crystal & symmetry & case & method & remark & result \\
\hline
Ni$_{6}$PtZn$_{2}$ & #12 & (100) slab, 3.8-Å-thick slab & HISS & doubtful: it includes the strain energy of another functional's geometry & surface energy σ 1.25 J/m² \\
neptunium(IV) bromide & #141 & - & PBEsol & - & highest spin magnetic moment among all atomic sites 3.082 μB \\
4H-carborundum & - & carbon-site oxygen adjacent to a silicon antisite on the carbon site & r2SCAN & - & metastable double donor level (2+/1+) above E$_{v}$ 1.31 eV; metastable donor level (1+/0) above E$_{v}$ 1.06 eV \\
Ga8SbAs7 & F-43m & As on Ga's site, site 16e at 0.13 0.13 0.13 & HSE06 & further charges may be stable & PL band width W(300 K) for electron capture by the +2 state 0.24 eV \\
Zn$_{0.5}$Hg$_{0.5}$S/Ga$_{0.75}$Al$_{0.25}$As heterostructure (substrate: Ge(110)) & - & - & HSE06 with spin–orbit coupling & - & valence band step from Ga0.75Al0.25As to Zn0.5Hg0.5S -0.906 eV; calculated band gap of Zn0.5Hg0.5S 1.575 eV; calculated band gap of Ga0.75Al0.25As 1.625 eV \\
BBN & #36 & - & r2SCAN & - & electron effective mass along c 0.49 mₑ; effective mass of electrons along the crystallographic b axis 0.70 mₑ \\
BrClRb & #139 & - & r2SCAN+rVV10 shifted to the HSE06 gap & - & refractive index perpendicular to the c axis at 589 nm 1.58; c-axis refractive index at 589 nm 2.87 \\
KHF2 & C2/m & on the lattice of TlHF2 & LC-ωPBE & - & calculated direct gap E$_{g}$,dir 13.72 eV \\